First-principles data

When Zn2HgSe2Te (space group Cm) is calculated with Stillinger-Weber (force field), the cell volume V is 316.0 Å³ and the number of formula units Z is 2.